At the DFT (r2SCAN) level, Sc₆PdIn₅ (space group #65) shows a unit cell volume of 515.8 Å³, a number of atoms in the cell of 24 and a volume per atom of 21.49 Å³.

At the hybrid DFT (HSE06) level, Ga₂Al₄As₃Sb₃ (space group #156) shows a unit cell volume (Z = 1) of 312.7 Å³.

According to r2SCAN+U, Sr2Cu(OH)6 (space group P21/c) has a unit cell volume of 284.4 Å³ and a number of atoms in the cell of 30.

According to DFT (PBEsol), Li₂TaO₂ (space group #164) has a unit cell volume (Z = 1) of 44.81 Å³.

At the DFT (LDA) level, D022 VPt₃ shows a unit cell volume (8 atoms) of 113.5 Å³.

At the DFT (PBEsol) level, Ni₄Au₃Al (space group #69) shows a unit cell volume of 421.3 Å³ and a number of formula units Z of 4.

At the PET-OMAD-S (machine-learned potential) level, CdMgTe2 (space group P3m1) shows a unit cell volume (4 atoms) of 135.2 Å³.

At the DFT (r2SCAN) level, Co₄Rh₅Zn (space group #123) shows a unit cell volume of 128.9 Å³ and a number of atoms in the cell of 10.

At the PBE+U level, Ca₃FeGaO₆ (space group #167) shows a unit cell volume (hexagonal axes) of 797.9 Å³ and a number of formula units Z of 6.

At the r2SCAN+rVV10 level, HfCl₂ (space group #62) shows a unit cell volume (Z = 4) of 261.6 Å³.

According to r2SCAN+rVV10, Ba₂Au (space group #166) has a unit cell volume (hexagonal axes, Z = 3) of 436.1 Å³.

According to PET-MAD-S 1.6 (machine-learned potential), Mg4ZnSSe4 (space group P1) has a unit cell volume of 248.4 Å³, a number of atoms in the cell of 10 and a volume per atom of 24.84 Å³.

According to PET-MAD-S 1.6 (machine-learned potential), Na₆TePo₂ (space group #71) has a unit cell volume (18 atoms) of 604.0 Å³.

According to DFT (r2SCAN), BiCoIrO₆ (space group #149) has a unit cell volume (9 atoms) of 107.7 Å³.

According to PET-OMat-S (machine-learned potential), BaSrMg2SeS3 (space group Pmm2) has a unit cell volume of 205.3 Å³ and a number of formula units Z of 1.

At the DFT (r2SCAN) level, LiPtSb (space group #216) shows a unit cell volume of 231.2 Å³ and a number of atoms in the cell of 12.

At the PBE+D3(BJ) level, BiSbSeTe₂ (space group #12) shows a unit cell volume (20 atoms) of 615.1 Å³ and a volume per atom of 30.75 Å³.

According to MS-PBEl, IrPt₄ (space group #87) has a unit cell volume (10 atoms) of 146.9 Å³.

According to SevenNet-l3i5 (machine-learned potential), Cu2InGaSe2O2 (space group Fmm2) has a unit cell volume (32 atoms) of 568.2 Å³.

According to hybrid DFT (HSE06), Ti₃CrCuTe₈ (space group #160) has a unit cell volume (hexagonal axes, Z = 3) of 1050 Å³.

According to rVV10, vacancy-ordered double perovskite Rb2TeBr6 (space group Fm-3m) has a unit cell volume (Z = 4) of 1247 Å³ and a volume per atom of 34.64 Å³.

According to DFT (PBEsol), CaGaSn (space group #194) has a unit cell volume (Z = 4) of 298.1 Å³.

At the DFT (r2SCAN) level, Pt₂Ni₃IrAl₆ (space group #38) shows a unit cell volume (Z = 2) of 310.3 Å³ and a volume per atom of 12.93 Å³.

According to PET-OMat-S (machine-learned potential), ordered TiRh₂Si₀.₅Ge₀.₅ (space group #65) has a unit cell volume (16 atoms) of 226.0 Å³ and a volume per atom of 14.12 Å³.

At the SevenNet-l3i5 (machine-learned potential) level, SrOs₂O₆ (space group #162) shows a unit cell volume of 129.5 Å³ and a number of formula units Z of 1.

According to DFT (r2SCAN), LaNi₅As₂ (space group #71) has a unit cell volume (Z = 2) of 233.8 Å³.

According to DFT (PBE), NbAg₇ (space group #229) has a unit cell volume (16 atoms) of 288.2 Å³.

According to DFT (PBE), hexagonal CdTe has a unit cell volume (4 atoms) of 143.6 Å³.

At the r2SCAN+rVV10 level, ScTeI₇ (space group #194) shows a unit cell volume (Z = 2) of 790.7 Å³.

At the DFT (r2SCAN) level, RhAuZn2 (space group P4/mmm) shows a unit cell volume (Z = 1) of 57.52 Å³.

At the SevenNet-0 (machine-learned potential) level, Pb₄C₃Ge (space group #115) (remark: doubtful: it relaxed to a cell whose proportions differ from the given one's by over 8%) shows a unit cell volume of 179.6 Å³, a number of atoms in the cell of 8 and a volume per atom of 22.45 Å³.

At the DFT (r2SCAN) level, Be2Sb2O7 (space group P-1) shows a unit cell volume (Z = 1) of 112.8 Å³.